DFT results

* CuZr₃N₄ (I4/mmm, No. 139): r2SCAN+D3(BJ)+SOC cell volume V (16 atoms) 185.7 Å³